According to r2SCAN+rVV10, Sb (space group Imma) has a volume of the conventional unit cell of 121.8 Å³ and a number of atoms in the cell of 4.